Calculated properties

K2ZrSe2S [C2/c] by r2SCAN+rVV10 → splitting of the top two valence bands 0.20 eV